Computed values

- Ba2Pd4Sn3As (P-4m2): r²SCAN reflectance at 450 nm 36 %, reflectance at 550 nm 54 %, reflectance at 633 nm 65 %, reflectance at 650 nm 66 %